Calculated properties

r2SCAN run on La-Au-Zn compound LaAu3Zn in Pnma finished: bare plasma frequency ωpl = 3.68 eV, RMS Fermi velocity = 4.69 ×10⁵ m/s, ρ·λ = 19.1 ×10⁻¹⁶ Ω m², minimum unscreened plasma frequency = 3.38 eV, plasma frequency along the direction where it is highest = 4.00 eV, ρλ product along the best axis = 16.7 ×10⁻¹⁶ Ω m²
r2SCAN run on Sc-Co-Cu compound Sc2CoCu in Fm-3m finished: Im ε_inter at ħω = 0.5 eV = 73, Im ε_inter at ħω = 0.75 eV = 44, Im ε_inter at ħω = 1 eV = 26, Im ε_inter at ħω = 1.25 eV = 20, Im ε_inter at ħω = 1.5 eV = 17, Im ε_inter at ħω = 2 eV = 18
r2SCAN run on AgKCO3 in Ibca, at 300 K finished: lattice thermal conductivity along the b axis = 1.5 W m-1 K-1, lattice part of the thermal conductivity along c = 1.5 W m-1 K-1
PBEsol run on Zn2Cd2S2SeTe in Amm2 finished: orientationally averaged effective hole mass (harmonic average) = 0.201 m₀
r2SCAN run on Be2Zn2K2Si3O11 in Imma finished: one-dimensional rms displacement of K atoms at 0 K = 0.061 Å, one-dimensional rms displacement of Zn atoms at 0 K = 0.043 Å, one-dimensional rms displacement of Be atoms at 0 K = 0.060 Å, one-dimensional rms displacement of Si atoms at 0 K = 0.041 Å, one-dimensional rms displacement of O atoms at 0 K = 0.059 Å
r2SCAN+rVV10 run on Ir(001)/polar orthorhombic hafnia-type HfO2(210) stack finished: interfacial distance = 2.08 Å
r2SCAN+rVV10 with HSE06 band edges run on bilayer with Ca(OH)2 on top of ZrS2 finished: CBM of Ca(OH)2 relative to ZrS2 = 3.90 eV
r2SCAN+rVV10 shifted to the HSE06 gap run on aluminum sulfide (AlS) in R-3m finished: refractive index at 589 nm (E ⊥ c) = 2.49, index of refraction for c-polarized light (589 nm) = 2.37
r2SCAN run on Ca-Pd-Cu compound Ca4Pd3Cu in Pmm2 finished: elastic constant C44 = 30.5 GPa, elastic constant C55 = 22.0 GPa, elastic constant C66 = 30.7 GPa
HISS+SOC run on HfZr3CN3 in P3m1 finished: D(E) averaged from about 0.2 eV below to about 0.2 eV above EF = 0.209 states/eV per atom
HSE06 with spin–orbit coupling run on ordered Ba0.5Sr0.5As in P-62m finished: S_undoped(600 K) = -392 uV/K, S_undoped(900 K) = -351 uV/K
WC run on La-Pt-Ag compound La2Pt2Ag in Cmmm finished: D(E) averaged from about 0.2 eV below to about 0.2 eV above EF = 0.659 states/eV per atom
r2SCAN run on Ti-Mo-Sn compound TiMoSn in I4/mmm finished: mean atomic volume = 19.1 Å³ per atom
r2SCAN run on yttrium iridium oxide (Y6Ir2O) in P21/c finished: total spin magnetization with SOC = 0.25 μB per formula unit
r2SCAN run on HfZrSnS6 in R3 finished: calculated smallest valence-to-conduction band gap at the same k-point = 1.351 eV
r2SCAN+rVV10 shifted to the HSE06 gap run on francium magnesium sulfide (Fr2Mg2S3) in C2/m finished: photon energy hν at the 1 per micron onset of direct absorption = 3.70 eV, calculated absorption threshold measured from the band-gap energy = 0.58 eV, photon energy hν at the 10 per micron onset of direct absorption = 4.50 eV, coefficient of direct absorption for 589 nm light = 0.00 per μm, ideal PCE at 0.5 μm absorber thickness (direct transitions only) = 1.4 %